DFT results

* orthorhombic Ba4Fe2O11Y2 in Pmc2_1, orthorhombic: r2SCAN+U electron mass (along c) 3.9 m_e, electron mass (along b) 10 m_e, electron mass (along a) 13 m_e